Computed values

DFT-PBE run on MgCdTe2 in #8 finished: mixing energy relative to CdTe and MgTe in the P63mc structure = 2.589 meV atom⁻¹